{"formula": "CuRu3Ca2Ge4", "sg": "P-4m2", "xc": "DFT (r2SCAN)", "4d orbital population per Ru atom (occupied states)": 7.6, "mean energy of the filled ruthenium 4d states measured from the Fermi level [eV]": -2.21, "3d orbital population per Cu atom (occupied states)": 9.7, "mean energy of the filled copper 3d states measured from the Fermi level [eV]": -3.60, "4s orbital population per Ge atom (occupied states)": 1.4, "mean energy of the filled germanium 4s states measured from the Fermi level [eV]": -9.12}